Computed values

With r2SCAN, we obtain for the Ba-In compound Ba<sub>7</sub>In<sub>13</sub> (P-3m1) a unit cell volume (Z = 1) of 647.0 Å³ and a volume per atom of 32.35 Å³.

Calculations on BaAgSeF (P4/nmm) with r2SCAN yield a cell volume (8 atoms) of 179.9 Å³ and a volume per atom of 22.49 Å³.